First-principles data

At the PBE level, HoCoCd2Ga3 [P-4m2] (under biaxial strain of +3% in the (001) plane) shows a total magnetic moment per atom of 0.51 μ_B/atom.

At the r2SCAN level, ScMoO3 [R3c] shows a total magnetic moment per atom of 0.00 μ_B/atom.

At the r²SCAN+rVV10 level, InTeI [P21/c] shows a total magnetic moment per atom of 0.00 μ_B/atom.

At the r²SCAN+rVV10 level, AgTi2TaS6 [R-3] shows a total magnetic moment per atom of 0.00 μ_B/atom.

According to r2SCAN, CoMn2Fe3O8 [Cm] has a total magnetic moment per atom of 0.50 μ_B/atom.

At the r²SCAN+rVV10 level, RbPt2Se3 [R-3m] shows a total magnetic moment per atom of 0.00 μ_B/atom.

At the r²SCAN+rVV10 level, Mo3Se2S4 [Cmcm] shows a total magnetic moment per atom of 0.00 μ_B/atom.

At the PBE level, Y2Mg2Ru [I4/mmm] shows a total magnetic moment per atom of 0.00 μ_B/atom.

At the r2SCAN level, Ti2SnB [R3m] shows a total magnetic moment per atom of 0.00 μ_B/atom.

According to r²SCAN+rVV10, Cs6OTe2 [Fm-3m] has a total magnetic moment per atom of 0.00 μ_B/atom.

At the r2SCAN level, SrPtN [P4/mmm] shows a total magnetic moment per atom of 0.00 μ_B/atom.

According to HSE06, K2RhO2 [Immm] has a total magnetic moment per atom of 0.20 μ_B/atom.

At the r2SCAN level, CaTiOF4 [P21/c] shows a total magnetic moment per atom of 0.00 μ_B/atom.

According to r²SCAN+rVV10, LiLuTe2 [P-3m1] has a total magnetic moment per atom of 0.00 μ_B/atom.

According to HSEsol, CaCu4P2 [R-3m] has a total magnetic moment per atom of 0.00 μ_B/atom.

According to r2SCAN, rock-salt AgF [Fm-3m] has a total magnetic moment per atom of 0.00 μ_B/atom.

According to r2SCAN, Sr2Ni3Sb2O12 [C2/m] has a total magnetic moment per atom of 0.00 μ_B/atom.

At the r²SCAN+rVV10 level, KHBr2 [P4/mbm] shows a total magnetic moment per atom of 0.00 μ_B/atom.

At the r²SCAN+U level, cobalt chloride [I-42d] shows a total magnetic moment per atom of 0.00 μ_B/atom.

At the r2SCAN level, NiAg2Al [F-43m] (in the unit cell of NiCu2Al) shows a total magnetic moment per atom of 0.00 μ_B/atom.

At the r²SCAN+rVV10 level, BiMnSe2Br [Pnma] shows a total magnetic moment per atom of 0.00 μ_B/atom.

At the PBE level, FeSi-type rhodium silicide shows a total magnetic moment per atom of 0.00 μ_B/atom.

At the HSE06+D3 level, thallium indium diselenide [I4/mcm] shows a total magnetic moment per atom of 0.00 μ_B/atom.

According to r²SCAN+rVV10, barium nickel vanadate [R-3] has a total magnetic moment per atom of 0.00 μ_B/atom.